Calculations on Li3Mg2RuO6 (C2/m) with r²SCAN yield a unit cell volume (Z = 2) of 218.9 Å³ and a volume per atom of 9.120 Å³. Calculations on ordered Cd0.75Hg0.25S (Amm2) with Stillinger-Weber (force field) yield a unit cell volume (16 atoms) of 436.7 Å³. With PET-OMat-S (machine-learned potential), we obtain for TaPO5 (C2/c) a unit cell volume (28 atoms) of 375.5 Å³ and a volume per atom of 13.41 Å³. With rVV10, we obtain for α-GeSe (Pnma) a unit cell volume (Z = 4) of 200.4 Å³.